DFT results

Pb5ZnSeTe5 in P3m1, No. 156 by GFN1-xTB (tight binding) => cell volume (Z = 1) 346.3 Å³
Be2PbZnTe4 in P3m1 by PBEsol => cell volume 225.1 Å³, number of atoms in the cell 8
Zr3TiC4 in Pm-3m by PET-OMAD-S (machine-learned potential) => volume of the conventional unit cell 96.69 Å³, number of formula units Z 1
Ba4AgHgGeSb in R3m, No. 160 by r2SCAN => conventional cell volume (hexagonal axes) 846.2 Å³, number of atoms in the cell 24
WFeCo2P2 in Pmn21 by MACE-MPA-0 (machine-learned potential) => unit cell volume (12 atoms) 137.1 Å³
CsUO3Cl in P21/m, No. 11 by MACE-MPA-0 (machine-learned potential) => unit cell volume 285.2 Å³, number of atoms in the cell 12
ordered Ta0.5Nb0.5C in R-3m, No. 166 by PBEsol => unit cell volume (hexagonal axes, 12 atoms) 131.7 Å³
Y11PdF36 in P1 by r2SCAN => unit cell volume (Z = 1) 552.5 Å³
UVC2 in Pnma, No. 62 by PBEsol => volume of the conventional unit cell 185.1 Å³, number of formula units Z 4
MnFe3Al4 in P4/mmm, No. 123 by LDA => conventional cell volume 91.03 Å³, number of atoms in the cell 8, volume per atom 11.38 Å³
Sr(HSeO3)2 in P-1 by r2SCAN+rVV10 => unit cell volume 294.8 Å³, number of atoms in the cell 22
PbSnSe2 in Cmmm, No. 65 by r2SCAN => cell volume 908.6 Å³, number of formula units Z 8
C32H26N2 in P-1, No. 2 by r2SCAN+rVV10 => unit cell volume (60 atoms) 560.4 Å³
Ti2Nb2WRu3 in I4mm, No. 107 by r2SCAN => cell volume V 494.5 Å³, number of formula units Z 4
CrV3P4 in Pm, No. 6 by PBEsol => cell volume 101.0 Å³, number of atoms in the cell 8
L12 NbZn3 in Pm-3m, No. 221 by SevenNet-l3i5 (machine-learned potential) => unit cell volume 61.56 Å³, number of atoms in the cell 4, volume per atom 15.39 Å³